Simulation summary

With r²SCAN+rVV10 shifted to the HSE06 gap, we obtain for SrMgBiF (space group No. 129) a refractive index at long wavelengths of 2.84, an electronic permittivity of 8.07, a refractive index at 589 nm of 3.37, a birefringence at long wavelengths of 0.158, a birefringence at 589 nm of 0.425 and an onset of direct absorption at 1 per μm of 2.00 eV.